Simulation summary

We ran r²SCAN on Sc3NiPd2Sn3 (P-62m) and found that its ε2^inter(0.5 eV) is 5.3, its ε2^inter(0.75 eV) is 13, its ε2^inter(1 eV) is 33, its ε2^inter(1.25 eV) is 32, its ε2^inter(1.5 eV) is 28 and its ε2^inter(2 eV) is 21.
We ran r²SCAN+rVV10 on Y2PCl2 (P-3m1) and found that its ε2^inter(0.5 eV) is 0.00, its ε2^inter(0.75 eV) is 0.00, its ε2^inter(1 eV) is 0.06, its ε2^inter(1.25 eV) is 0.08, its ε2^inter(1.5 eV) is 0.07 and its ε2^inter(2 eV) is 0.18.
We ran r²SCAN on La2InSn2 (P4/mbm) and found that its ε2^inter(3 eV) is 14 and its ε2^inter(5 eV) is 7.6.